tetragonal MoInOF₂ (P4/mmm, tetragonal) by PBEsol+DMFT -> Sommerfeld constant 29.310 mJ/(mol K²)
VHfTaC3 (I4mm) by PBEsol+DMFT -> Sommerfeld constant 8.142 mJ/(mol K²)